Within r²SCAN, orthorhombic As1 Co1 Ni1 (#38) is found to have a second-order elastic constant C44 of 59.9 GPa, a second-order elastic constant C55 of 42.9 GPa and a second-order elastic constant C66 of 56.4 GPa. monoclinic P2 Te1 (#12) was studied in r2SCAN+rVV10, where its second-order elastic constant C46 equals 0.7 GPa. Within r2SCAN+rVV10, triclinic In2 S1 Se3 Zn1 (#1) is found to have a second-order elastic constant C44 of 28.5 GPa, a second-order elastic constant C55 of 28.4 GPa, a second-order elastic constant C66 of 32.8 GPa, a second-order elastic constant C14 of 0.1 GPa, a second-order elastic constant C15 of 2.6 GPa and a second-order elastic constant C16 of -3.0 GPa. Within r²SCAN, monoclinic H1 O1 Se1 Y1 (#11) is found to have a second-order elastic constant C44 of 28.1 GPa, a second-order elastic constant C55 of 31.0 GPa, a second-order elastic constant C66 of 24.0 GPa, a second-order elastic constant C15 of 2.8 GPa, a second-order elastic constant C25 of 5.5 GPa and a second-order elastic constant C35 of -1.4 GPa.